1. C15 ZrFe2 in Fd-3m: r²SCAN0 conventional cell volume 382.3 Å³, number of atoms in the cell 24, volume per atom 15.93 Å³
2. BaAgI2Br in C2: PBEsol conventional cell volume (20 atoms) 736.9 Å³, volume per atom 36.84 Å³
3. In4BiSb3 in I4mm: PBEsol conventional cell volume (Z = 2) 448.1 Å³
4. Na7GaCr10O20 in R3m: r²SCAN+U conventional cell volume (hexagonal axes, 228 atoms) 2351 Å³, volume per atom 10.31 Å³
5. PdNi in R-3m: PBE conventional cell volume (hexagonal axes, 6 atoms) 80.17 Å³, volume per atom 13.36 Å³
6. TaPd2Pt in P4/mmm: LDA conventional cell volume 59.25 Å³, number of atoms in the cell 4
7. Mn3Sn in P6_3/mmc: PBEsol, at 300 K with vibrations, on the crystal relaxed again in that conventional cell volume 109.8 Å³, number of formula units Z 2
8. AgAl in R-3m: PW91 conventional cell volume (hexagonal axes, 12 atoms) 206.9 Å³
9. CrCo2CuN in P4/mmm: SevenNet-l3i5 (machine-learned potential) conventional cell volume (5 atoms) 52.26 Å³
10. ordered ZnSe0.25S0.5Te0.25 in Cm: Stillinger-Weber (force field) conventional cell volume 366.4 Å³, number of atoms in the cell 16
11. NiAgGaAl in F-43m: r²SCAN conventional cell volume 223.2 Å³, number of formula units Z 4
12. PtGaO4 in I4_1md: r²SCAN conventional cell volume (Z = 4) 249.8 Å³
13. K3SmAs2S8 in C2/c: revPBE+D3 conventional cell volume (56 atoms) 1480 Å³
14. Li2PtIn in F-43m: r²SCAN conventional cell volume 253.5 Å³, number of atoms in the cell 16
15. ordered Sc2Sn0.5Ge0.5O2 in Cmmm: PBEsol conventional cell volume 322.0 Å³, number of atoms in the cell 20
16. CaCuAs in P63/mmc: r²SCAN+rVV10 conventional cell volume 117.4 Å³, number of formula units Z 2
17. CsGaSe2 in C2/c: r²SCAN conventional cell volume (16 atoms) 559.5 Å³
18. Pt4SSe7 in Pm: r²SCAN+D3(BJ) conventional cell volume 248.5 Å³, number of formula units Z 1
19. K3Na(SeS)(CO3) in P31m: r²SCAN conventional cell volume (Z = 3) 658.8 Å³
20. CdPb3TeSe3 in Cm: PBEsol (remark: doubtful) conventional cell volume (Z = 2) 474.4 Å³
21. Al4C2Ge in R3m: PBE conventional cell volume (hexagonal axes) 306.5 Å³, number of formula units Z 3
22. Fr3RbCuAg3 in Fmmm: PET-MAD-S 1.6 (machine-learned potential) conventional cell volume (Z = 8) 2758 Å³
23. scheelite-type PbMoO4: HSE06 conventional cell volume (Z = 4) 363.8 Å³
24. ordered Hf0.5Zr0.5SiO4 in I-4m2: PBEsol conventional cell volume (24 atoms) 259.4 Å³, volume per atom 10.81 Å³